[r²SCAN] rock-salt CaO (Fm-3m), (210) surface, ending in CaO over CaO, from the bulk band edges: surface IP = 4.40 eV
[r²SCAN] AgInSnS4 (Imma): G-modulus = 24 GPa, Young's modulus = 65 GPa
[r2SCAN with HSE06 band edges] ordered Ga₀.₂₅Al₁.₇₅O₃ (R3̄), interstitial H atom (Hᵢ) (remark: further charges may be stable): (1−/1+) level relative to the valence band maximum = 5.12 eV, (1−/1+) level's depth below the conduction band minimum = 2.28 eV
[HSE06 with spin–orbit coupling] Cu₂GaAlTe₄ (I4̄2m): undoped electrical conductivity over relaxation time along the a axis at 600 K = 0.00084 ×10¹⁸ per Ω m s, undoped electrical conductivity over relaxation time along the a axis at 900 K = 0.029 ×10¹⁸ per Ω m s, intrinsic c-axis conductivity per unit relaxation time (σc/τ) at T = 600 K = 0.00070 ×10¹⁸ per Ω m s, intrinsic c-axis conductivity per unit relaxation time (σc/τ) at T = 900 K = 0.023 ×10¹⁸ per Ω m s